Q: What does r2SCAN+rVV10, harmonic, at constant volume give for rhombohedral bismuth magnesium nickel oxide (BiMgNi2O6) (R3)?
A: The isochoric heat capacity at 298 K from r2SCAN harmonic lattice dynamics is 194 J/(mol K).

Q: What does r2SCAN+rVV10 give for monoclinic V4CTe5 (C2/m)?
A: The ΔE_hull is 183 meV per atom, the E_coh is 4.40 eV/atom, the density of states at the Fermi energy is 0.40 per eV per atom, the Sommerfeld constant without mass enhancement is 9.3 mJ/(mol K²), the crystal density is 6.69 g/cm^3 and the ΔH_f (incl. SOC) is -0.401 eV/atom.

Q: What does r2SCAN give for hexagonal chromium phosphide (Cr5P3) (P6_3/mcm)?
A: The ΔE_hull is 103 meV per atom, the E_coh is 3.79 eV/atom, the density of states at the Fermi energy is 0.61 per eV per atom, the Sommerfeld constant without mass enhancement is 11.52 mJ/(mol K²) and the crystal density is 6.15 g/cm^3.

Task: estimate the r2SCAN, quasi-harmonic to first order, at constant pressure, with the electrons' part, if any result for tetragonal titanium silicide (Ti5Si4) (P4_12_12).
Answer: r2SCAN isobaric heat capacity at 300 K 198.0 J/(mol K)

Q: What does r2SCAN+rVV10 give for amorphous Sb24Se76 (remark: a learned potential made the glass)?
A: The phonon entropy at 300 K is 5.44 k_B per atom and the zero point energy E_ZP is 22.5 meV per atom.

Q: What does PET-MAD, harmonic, at constant volume, on a structure that the potential relaxed and DFT didn't give for monoclinic gallium titanium oxide (Ga3TiO6) (C2/m)?
A: The harmonic heat capacity at 298 K by a learned potential is 187 J/(mol K).

Q: What does r2SCAN give for triclinic intermetallic Pt2Au13 (P-1)?
A: The ΔE_hull is 8 meV per atom, the E_coh is 3.72 eV/atom, the density of states at the Fermi energy is 0.28 per eV per atom, the Sommerfeld constant without mass enhancement is 9.8 mJ/(mol K²), the crystal density is 19 g/cm^3 and the ΔH_f (incl. SOC) is 0.009 eV/atom.

Q: What does PBEsol+DMFT give for trigonal Mo2PtSe4Te2 (P3m1)?
A: The γ_el is 8.172 mJ/(mol K²).

Q: What does r2SCAN give for Ba2NiTe2F2 (P-4m2)?
A: The ΔE_hull is 65 meV per atom, the E_coh is 4.54 eV/atom, the density of states at the Fermi energy is 0.42 per eV per atom, the Sommerfeld constant without mass enhancement is 7.00 mJ/(mol K²), the crystal density is 5.95 g/cm^3 and the ΔH_f (incl. SOC) is -2.392 eV/atom.

Q: What does PBEsol give for GeSi5 (P2/m)?
A: The lowest zone-center optical phonon frequency (negative if imaginary) is 89.77 cm-1, the mean linear expansion coefficient α at 300 K is 2.511 ppm/K, the Grüneisen parameter at 300 K is 0.405, the molar heat capacity at constant pressure and 300 K is 123.12 J/(mol K) and the S_298.15 is 131.88 J/(mol K).

Task: estimate the r2SCAN result for tetragonal Ca2MgNBi (P4/mmm).
Answer: lowest zone-center optical phonon frequency (negative if imaginary) 78.46 cm-1, mean linear expansion coefficient α at 300 K 13.35 ppm/K, CTE perpendicular to c at 300 K 13.66 ppm/K, CTE ∥ c at 300 K 12.72 ppm/K, Grüneisen parameter at 300 K 1.471 and molar heat capacity at constant pressure and 300 K 114.45 J/(mol K)

In experiments on Sr2Bi2O5 (phase not stated), the standard entropy is 261.2 J/(mol K) (298.15 K, low-temperature heat capacity).
Q: What does r2SCAN give for orthorhombic strontium bismuth oxide (Sr2Bi2O5) (Pnma)?
A: The vibrational entropy S_vib at T = 50 K is 32.4 J/(mol K), the vibrational entropy S_vib at T = 100 K is 90.0 J/(mol K), the vibrational entropy S_vib at T = 200 K is 187.2 J/(mol K), the vibrational entropy S_vib at T = 298 K is 259.2 J/(mol K), the vibrational entropy S_vib at T = 600 K is 402.3 J/(mol K) and the vibrational entropy S_vib at T = 1000 K is 513.9 J/(mol K).